[PET-OMAD-S (machine-learned potential)] Ba2RhVO6 (Fm-3m): conventional cell volume (Z = 4) = 487.8 Å³
[MACE-MPA-0 (machine-learned potential)] Pt3Se8 (R-3, #148): conventional cell volume (hexagonal axes) = 704.6 Å³, number of atoms in the cell = 33
[Stillinger-Weber (force field)] Hg4CdSe5 (I-4m2, #119): conventional cell volume = 561.1 Å³, number of formula units Z = 2
[SevenNet-l3i5+D3(BJ) (machine-learned potential)] KRb2AsF6 (Fm-3m, #225): conventional cell volume = 769.4 Å³, number of atoms in the cell = 40
[MACE-MPA-0+D3(BJ) (machine-learned potential)] AgTaO3 (P4/mbm): conventional cell volume (Z = 2) = 123.7 Å³
[rev-vdW-DF2] HfSeTe (P6_3mc, #186): conventional cell volume = 165.9 Å³, number of atoms in the cell = 6
[DFT-r2SCAN] Pd44Fe15P (P4/m, #83): conventional cell volume (60 atoms) = 862.2 Å³
[DFT-r2SCAN] Pt2PdHgS4 (P4_2/mmc, #131): conventional cell volume = 325.0 Å³, number of atoms in the cell = 16
[PET-OMat-S (machine-learned potential)] half-Heusler BiPtDy: conventional cell volume = 306.1 Å³, number of formula units Z = 4
[DFT-r2SCAN] tungsten monoboride (Pnma, #62): conventional cell volume (Z = 4) = 83.04 Å³
[BEEF-vdW] AgSrO2 (C2/m, #12): conventional cell volume (16 atoms) = 260.0 Å³
[r²SCAN+U+rVV10] TcCu2KBr8 (P-1, #2): conventional cell volume = 341.2 Å³, number of formula units Z = 1
[PET-OMAD-S (machine-learned potential)] AgCa2SrN (P4/mmm, #123): conventional cell volume (5 atoms) = 120.4 Å³
[MACE-MPA-0 (machine-learned potential)] Zn3CdTe4 (P63mc): conventional cell volume = 504.0 Å³, number of formula units Z = 2
[DFT-PBEsol] fluorite-type Sn2Pt: conventional cell volume (Z = 4) = 269.3 Å³, volume per atom = 22.44 Å³
[DFT-r2SCAN] ZnCaO2 (R3m, #160): conventional cell volume (hexagonal axes, Z = 3) = 174.4 Å³
[r²SCAN+D3(BJ)] PtTiSe3Te (P3m1, #156): conventional cell volume (Z = 1) = 137.8 Å³
[PET-MAD-S 1.6+D3(BJ) (machine-learned potential)] In3GaSe2S2 (Cm): conventional cell volume (16 atoms) = 396.2 Å³, volume per atom = 24.76 Å³
[SevenNet-0+D3(BJ) (machine-learned potential)] ZrBaN2 (I-42d, #122): conventional cell volume = 316.2 Å³, number of formula units Z = 4, volume per atom = 19.76 Å³
[vdW-DF-C09] CdSiPAs (I212121): conventional cell volume (Z = 4) = 364.9 Å³, volume per atom = 22.81 Å³
[DFT-r2SCAN] Cs2Zr(IO3)6 (R-3): conventional cell volume (hexagonal axes, 81 atoms) = 1441 Å³, volume per atom = 17.79 Å³
[DFT-r2SCAN] VNbLu2O8 (I-4, #82): conventional cell volume = 281.0 Å³, number of formula units Z = 2, volume per atom = 11.71 Å³
[DFT-r2SCAN] lanthanum orthoantimonate (P2_1/c, #14): conventional cell volume = 355.9 Å³, number of formula units Z = 4
[DFT-HSE06] Cs2SnCl2I2 (I4/mmm): conventional cell volume (Z = 2) = 614.4 Å³